Computed values

With DFT-r2SCAN, we obtain for layered perovskite Ca3Ti2O7 a volume of 11.9 Å³/atom.
With r2SCAN+rVV10 with HSE06 band edges, we obtain for the Mo5Si3(110) (I4/mcm)/BeTe(110) (F-43m) contact (remark: this method failed a lab check: a barrier's change between two metals on one substrate) an electron barrier of 1.07 eV and a hole barrier of 1.31 eV.
With DFT-r2SCAN, we obtain for full-Heusler Mn2VSi an interband ε2 (0.5 eV) of 21, an interband ε2 (0.75 eV) of 17, an interband ε2 (1 eV) of 9.1, an interband ε2 (1.25 eV) of 11, an interband ε2 (1.5 eV) of 16 and an interband ε2 (2 eV) of 35.
With r2SCAN+rVV10, we obtain for C23H29O4P [P1] a bulk over shear modulus of 2.53, a longitudinal sound speed of 3.55 km/s, a transverse sound speed of 1.81 km/s, a mean sound speed of 2.03 km/s, a Debye temperature of 287 K and a minimum lattice thermal conductivity of 0.90 W/(m K).
With r2SCAN+U, we obtain for Ag2Mn2Fe(PO4)3 [C2] a mean Bader basin volume (Ag) of 18.1 Å³, a mean Bader basin volume (Mn) of 10.0 Å³, a mean Bader basin volume (Fe) of 7.9 Å³, a mean Bader basin volume (P) of 2.8 Å³ and a mean Bader basin volume (O) of 13.1 Å³.
Calculations on holes in CoAsS [Pca21] with r2SCAN with spin–orbit coupling (remark: The undoped crystal's own electrons and holes change the coefficient by 10 μV/K or more up to 10¹⁸ per cm³ at 900 K, and the second set's often at heavier doping and lower temperature too. Those values hang on the gap, and on giving electrons and holes the same relaxation time. r2SCAN usually makes a gap too narrow. HSE06 gives these bands a gap of 1.73 eV) yield a highest power factor over relaxation time (300 K) of 32 ×10¹⁰ W/(m K² s), a highest power factor over relaxation time (600 K) of 60 ×10¹⁰ W/(m K² s) and a highest power factor over relaxation time (900 K) of 71 ×10¹⁰ W/(m K² s).
With r2SCAN+U+rVV10, we obtain for CrOCl [Pmmn] a barrier to sliding of 4.18 meV/Å².
With r2SCAN+rVV10, we obtain for KHBr [C2/m] a calculated band gap of 5.43 eV.